Simulation summary

Formula, Space group, Functional, Remark, Result
FeIF, P42/mmc, r²SCAN+U, -, unit cell volume (6 atoms) 131.8 Å³
KV8O14, Pmc21, r2SCAN, -, unit-cell volume (46 atoms) 477.9 Å³; volume per atom 10.39 Å³
Sc3Zr3NiTe2, P-62m, r2SCAN, -, volume of the unit cell 189.9 Å³; number of formula units Z 1
Zn3In2S6, P3m1, r2SCAN, -, cell volume 237.5 Å³; number of formula units Z 1
Ga2Sn2S5, Pna21, BLYP, -, volume of the unit cell 1002 Å³; number of atoms in the cell 36
Zn11GeMo12O48, C2, r²SCANh, -, conventional cell volume (144 atoms) 1547 Å³; volume per atom 10.74 Å³
Ge3SnPb4, Cm, SevenNet-l3i5 (machine-learned potential), doubtful: it relaxed to a cell whose proportions differ from the given one's by over 8%, cell volume (16 atoms) 559.7 Å³; volume per atom 34.98 Å³
InSn2Br5, I4/mcm, r2SCAN, -, volume of the conventional unit cell 1029 Å³; number of formula units Z 4
Cs3K2AgSb2, R-3m, rVV10, -, "unit cell volume (hexagonal axes, 24 atoms) 1004 Å³"
MoCoP2, P63/mmc, r2SCAN, -, volume of the conventional unit cell 104.4 Å³; number of formula units Z 2
YTeSe, Immm, r²SCAN+rVV10, -, unit cell volume 331.1 Å³; number of formula units Z 4
NaTaO3, R3c, CHGNet 0.3.0 (machine-learned potential), -, unit-cell volume (hexagonal axes) 365.6 Å³; number of atoms in the cell 30
Mg6As, P-1, r2SCAN, -, volume of the unit cell 1608 Å³; number of atoms in the cell 70; volume per atom 22.97 Å³
Ta2CrMn2Fe, C2/m, PBEsol, -, volume of the conventional unit cell 154.0 Å³; number of atoms in the cell 12; volume per atom 12.83 Å³
technetium(III) chloride, R-3c, r2SCAN, -, unit cell volume (hexagonal axes) 505.0 Å³; number of atoms in the cell 24
Fe2CoPt3Ni2, Pmm2, PBE, -, unit cell volume 105.0 Å³; number of atoms in the cell 8
PtCu2Al, P4/mmm, PET-OMAD-S (machine-learned potential), -, unit cell volume 51.33 Å³; number of atoms in the cell 4
Rb2KLiBr4, Imma, r²SCAN+rVV10, -, conventional cell volume 1078 Å³; number of formula units Z 4; volume per atom 33.68 Å³
CaTlInBr4, Cm, r2SCAN, -, unit cell volume (Z = 2) 495.0 Å³
C3H8N10O4, P-1, r²SCAN+rVV10, -, unit cell volume (50 atoms) 454.5 Å³
BaSrSeTe, R3m, HSE06, -, "unit cell volume (hexagonal axes, 12 atoms) 443.0 Å³; volume per atom 36.91 Å³"
HfZr2TiN2, Pm, r2SCAN, -, cell volume V (6 atoms) 89.82 Å³; volume per atom 14.97 Å³
TaSnS4, P-3m1, r²SCAN+D3(BJ), -, volume of the conventional unit cell 252.0 Å³; number of formula units Z 2
L10 NiPt, -, PBEsol, -, conventional cell volume 25.65 Å³; number of atoms in the cell 2
silicon(IV) selenide, P-3m1, PBE+D3(BJ), -, unit-cell volume (3 atoms) 62.81 Å³
HfNbCoSi2, C2/m, PET-OMat-S (machine-learned potential), -, unit-cell volume 298.9 Å³; number of atoms in the cell 20
rock salt germanium carbide, Fm-3m, PET-MAD-S 1.6 (machine-learned potential), -, cell volume V (8 atoms) 81.49 Å³
TiNbN2, P4/mmm, LDA, -, volume of the conventional unit cell (12 atoms) 119.1 Å³
CaAl4O7, C2/c, PBE, -, cell volume (Z = 4) 613.0 Å³
Cs2SbCl6, Fm-3m, PBE, -, unit cell volume (36 atoms) 1247 Å³
tetrataenite (FeNi), -, r2SCAN, -, unit cell volume (Z = 1) 22.26 Å³
Ag2ScInS4, I-4, r2SCAN, -, unit cell volume 390.5 Å³; number of atoms in the cell 16; volume per atom 24.40 Å³